Calculated properties

1. AgCdGaTe3 [Cm, No. 8], ordering with Cm symmetry, 57% of pairs unlike: HSE06 total energy with respect to the Cm configuration with 71% unlike-atom pairs 2.822 meV/atom